Calculated properties

When an Al-for-Mo substitution (Al(Mo)) in a sheet of molybdenum ditelluride (25% Al substitution) is calculated with PBEsol+DMFT, the long-time d-shell moment in the paramagnet (maximum over sites) is 0.522 μ_B and the largest instantaneous d-electron local moment is 1.869 μ_B. We ran r²SCAN with HSE06 band edges on an Ag antisite on the Cu site (Ag(Cu)) in silver copper sulfide in Pnma (in the growth limit that most favours this defect) and found that its formation energy at the VBM for charge state 0 is 0.23 eV and its formation energy at the VBM for charge state -2 is 3.11 eV. When BaTaS₃ in P6₃/mmc is calculated with r²SCAN + spin-orbit coupling (remark: The undoped crystal's own electrons and holes change the coefficient by 10 μV/K or more up to 10²¹ per cm³ at 300 K, up to 10²¹ at 600 K and up to 10²¹ at 900 K, and the second set's often at heavier doping and lower temperature too. Those values, of which some even have their sign reversed, hang on the overlap, and on giving electrons and holes the same relaxation time. r2SCAN can close a real gap), the intrinsic S at T = 300 K (DOS scattering model) is 27 uV/K, the intrinsic S at T = 600 K (DOS scattering model) is 57 uV/K and the intrinsic S at T = 900 K (DOS scattering model) is 75 uV/K. When Y₃GaO in Cmcm is calculated with r2SCAN, the shear modulus is 57.0 GPa, the Young's modulus is 140 GPa, the Poisson's ratio is 0.23, the mass density is 5.55 g/cm^3, the hydrostatic bulk modulus is 85.3 GPa and the universal elastic anisotropy index is 0.12. We ran r2SCAN on CaAl₂SiO₆ in C2 and found that its principal EFG component V_zz at the Si site is -1.68 ×10²¹ V/m² and its (V_xx − V_yy)/V_zz at the Si site is 0.58. When K₂TiSb₂Se₆ in C2/m is calculated with r²SCAN+rVV10, the 5p orbital population per Sb atom (occupied states) is 2.4, the 4p orbital population per Se atom (occupied states) is 4.7 and the occupied Se 4p band centre relative to the VBM is -2.90 eV. When ZrSi₂O₆ in C2/c is calculated with r²SCAN, of the electrons alone, at long wavelengths, the linear birefringence is 0.057 and the n is 1.729. We ran r²SCAN+rVV10 with HSE06 band edges on Ia-3 Sc2O3(110) on Fd-3m Si(110) and found that its barrier height for holes going from Sc₂O₃ to Si is -3.78 eV and its barrier height for electrons going from Si to Sc₂O₃ is 0.786 eV. When a (001)-oriented surface of Ti₅Si₄ in P4₁2₁2 (top layer Ti, then Ti and Si and, on the other side, top layer Ti, then Si) is calculated with r2SCAN, the surface energy averaged over both terminations is 2.31 J m-2 and the azimuthally averaged mean surface stress (tensile > 0) is 1.3 N/m. We ran r²SCAN+rVV10 on NpP₂S₇ in Fddd and found that its closest P–S contact distance is 2.01 Å and its closest Np–S contact distance is 2.78 Å. We ran r²SCAN+rVV10 on amorphous Sb19Si12Se41Te28 (remark: a learned potential made the glass) and found that its ρ is 4.80 g/cm^3. We ran r²SCAN+U on Ba₂YFeO₅ in Cmc2₁ and found that its B/G is 2.32, its P-wave velocity V_P is 4.61 km/s, its transverse elastic wave velocity v_t is 2.41 km/s, its Debye-averaged speed of sound is 2.70 km/s, its Debye temperature (Θ_D) is 315 K and its κ_min is 0.81 W/m·K.